DFT results

| compound | symmetry | system | theory | remark | surface energy [J m⁻²] |
|---|---|---|---|---|---|
| Ca$_{4}$O$_{5}$Sr | C2/m, No. 12 | (010) facet, 3.4 Å thick layer | PBEsol | - | 1.16 |
| CaCdGe | P$\bar{6}$2m, No. 189 | (11$\bar{2}$0) facet | r²SCAN | - | 0.97 |
| Al$_{2}$S$_{2}$Si | R$\bar{3}$m, No. 166 | (11$\bar{2}$3) facet | r2SCAN+D4 | - | 1.00 |
| hcp Hf | P63/mmc | (11-22) surface | r2SCAN+rVV10 | - | 2.40 |
| Zr3Cr2Ga6 | Pmmn | (011) surface | PBEsol | - | 1.78 |
| Ge$_{4}$Se$_{3}$Te | R3m, No. 160 | (20$\bar{2}$5) facet | r²SCAN | - | 0.24 |
| RbSe$_{3}$Tl | Cmc2$_{1}$, No. 36 | (001) facet | r²SCAN | - | 0.18 |
| Al$_{6}$CoGa$_{2}$ | P$\bar{6}$2m, No. 189 | (10$\bar{1}$1) facet, non-spin-polarized | r²SCAN | - | 1.08 |
| CdSb$_{2}$Te$_{3}$Zn$_{3}$ | P222$_{1}$, No. 17 | (301) facet | r2SCAN+rVV10 | may be polar | 0.49 |
| C$_{4}$MoTa$_{4}$ | P3m1, No. 156 | (10$\bar{1}$2) facet | r²SCAN | - | 2.32 |
| Ba$_{3}$O$_{8}$V$_{2}$ | R$\bar{3}$m, No. 166 | (0001) facet | r2SCAN+rVV10 | - | 0.71 |
| Ba$_{2}$GaLaSe$_{5}$ | Ima2, No. 46 | (010) facet | r²SCAN | - | 0.50 |
| C$_{2}$Mg$_{2}$N$_{5}$Ti$_{5}$ | Immm, No. 71 | (107) facet | r²SCAN | - | 1.41 |
| Al$_{2}$NNiZr$_{3}$ | Fd$\bar{3}$m, No. 227 | (100) facet, non-spin-polarized | r²SCAN | - | 2.28 |
| Au$_{2}$CaCd$_{5}$ | Immm, No. 71 | (103) facet | PBEsol | - | 0.68 |
| Cd$_{2}$In$_{9}$Na$_{3}$ | Immm, No. 71 | (012) facet | r2SCAN+rVV10 | - | 0.65 |
| CuFNbO$_{3}$ | P$\bar{1}$, No. 2 | (001) facet, outermost layer O, subsurface O and Cu | r²SCAN | - | 0.90 |
| S$_{3}$SeSr$_{4}$ | Pm$\bar{3}$m, No. 221 | (210) facet | r²SCAN | - | 0.71 |
| GeLi$_{2}$O$_{4}$Rb$_{2}$ | P$\bar{1}$, No. 2 | (001) facet, outermost layer Rb, subsurface O | r²SCAN | - | 0.47 |
| Mg$_{2}$O$_{8}$V$_{3}$ | P6$_{3}$mc, No. 186 | (10$\bar{1}$2) facet | r²SCAN | may be polar | 0.98 |
| Br$_{3}$CuPb$_{3}$Se$_{4}$Si | P6$_{3}$, No. 173 | (11$\bar{2}$0) facet | r²SCAN | - | 0.22 |
| As$_{2}$BaCr$_{2}$ | I4/mmm, No. 139 | (107) facet | PBEsol | - | 1.09 |
| RuPtNi3Al5 | P4mm | (110) surface, 6.3 Å film | HSE12 | doubtful: it includes the strain energy of another functional's geometry | 1.84 |
| HfSe | P-6m2 | (21-30) surface | r²SCAN | - | 1.66 |